Task: estimate the r²SCAN result for ScSbO4 (Cmmm).
Answer: unit cell volume (Z = 2) 142.3 Å³

Task: estimate the r2SCAN+U result for NiCaO3 (I4/mcm).
Answer: cell volume V (20 atoms) 208.0 Å³

Task: estimate the LDA result for cubic perovskite CsHgF3 (Pm-3m).
Answer: unit cell volume 91.57 Å³ and number of formula units Z 1

Task: estimate the PET-OMAD-S (machine-learned potential) result for SnGeTe2 (Fd-3m).
Answer: unit cell volume 1806 Å³, number of formula units Z 16 and volume per atom 28.23 Å³

Q: What does r²SCAN give for ZnPt3La4 (Pmm2)?
A: The volume of the conventional unit cell is 206.6 Å³ and the number of atoms in the cell is 8.

Q: What does PET-OMat-S (machine-learned potential) give for AuInSb2 (P3m1)?
A: The unit cell volume (4 atoms) is 132.3 Å³ and the volume per atom is 33.07 Å³.

Task: estimate the B3LYP result for NaScTi15O32 (Pm).
Answer: unit-cell volume (Z = 1) 586.5 Å³

Task: estimate the PBEsol result for Al4NiPt2Rh (Cmmm).
Answer: volume of the conventional unit cell (Z = 2) 214.1 Å³

Q: What does PBEsol give for AuBaAs (P-6m2)?
A: The conventional cell volume is 79.73 Å³ and the number of atoms in the cell is 3.

Task: estimate the r²SCAN result for Mo2Ta5 (C2/m).
Answer: cell volume V 241.8 Å³ and number of formula units Z 2

Q: What does r²SCAN give for Nb2ReB2 (P4/mbm)?
A: The conventional cell volume (10 atoms) is 120.0 Å³ and the volume per atom is 12.00 Å³.

Task: estimate the PBEsol result for TiZr3O8 (Pmm2).
Answer: volume of the unit cell 129.7 Å³ and number of formula units Z 1

Task: estimate the vdW-DF-C09 result for A15 AlV3 (remark: doubtful).
Answer: unit cell volume (8 atoms) 109.2 Å³

Task: estimate the SevenNet-0 (machine-learned potential) result for Ni3Cr3C2N2 (Cm).
Answer: cell volume V 177.9 Å³, number of atoms in the cell 20 and volume per atom 8.896 Å³

Q: What does PET-OMAD-S (machine-learned potential) give for LaGe (Pnma)?
A: The volume of the conventional unit cell is 208.5 Å³ and the number of formula units Z is 4.

Q: What does r²SCAN give for Ag31CuS8O32Te8 (R3)?
A: The cell volume (hexagonal axes) is 3974 Å³ and the number of formula units Z is 3.